Simulation summary

compound & space group & method & result \\
\hline
rhombohedral Bi3AsTe6 & R3m & r2SCAN+rVV10 & cell volume V (hexagonal axes, 30 atoms) 996.9 Å³ \\
α-NaVO3 & C2/c & optB88-vdW & unit cell volume (40 atoms) 559.2 Å³ \\
rhombohedral Y5Zr3N8 & R-3m & DFT-r2SCAN & unit cell volume (hexagonal axes) 647.0 Å³; number of atoms in the cell 48 \\
tetragonal LaAgOSe & P4/nmm & vdW-DF2 & volume of the conventional unit cell 177.8 Å³; number of atoms in the cell 8 \\
K3InCl6 & R-3 & vdW-DF3-opt1 & volume of the unit cell (hexagonal axes, Z = 3) 882.5 Å³ \\
monoclinic Li2Ga2Se3Te & C2 & PET-OMat-S (machine-learned potential) & unit cell volume 409.7 Å³; number of formula units Z 2; volume per atom 25.60 Å³ \\
A15 Nb3Pb & - & PET-OMat-S (machine-learned potential) & volume of the unit cell 156.0 Å³; number of formula units Z 2; volume per atom 19.51 Å³ \\
K3IO & Pm-3m & PET-OMat-S (machine-learned potential) & unit-cell volume 155.6 Å³; number of atoms in the cell 5; volume per atom 31.11 Å³ \\
tetragonal Ru2Ti3 & I4/mmm & DFT-PBEsol & volume of the conventional unit cell 144.8 Å³; number of formula units Z 2 \\
MgHfO3 & C2/m & DFT-r2SCAN & volume of the conventional unit cell (20 atoms) 250.9 Å³ \\
hexagonal NaY2S3 & P6_3/mmc & DFT-r2SCAN & unit cell volume 267.5 Å³; number of formula units Z 2; volume per atom 22.29 Å³ \\
monoclinic Sn2Ge2C & Cm & DFT-PBE & unit cell volume 452.1 Å³; number of formula units Z 4; volume per atom 22.61 Å³ \\
hexagonal Zr6PtBiSb & P-6 & DFT-r2SCAN & unit cell volume 201.7 Å³; number of atoms in the cell 9 \\
Ga5As3Te3 & Pc & r2SCAN+rVV10 & cell volume V (22 atoms) 573.5 Å³ \\
CdPbF6 & R-3 & DFT-r2SCAN & unit-cell volume (hexagonal axes, Z = 3) 374.6 Å³ \\
tetragonal Cs2UO4 & I4/mmm & DFT-r2SCAN & unit cell volume (Z = 2) 290.3 Å³; volume per atom 20.74 Å³ \\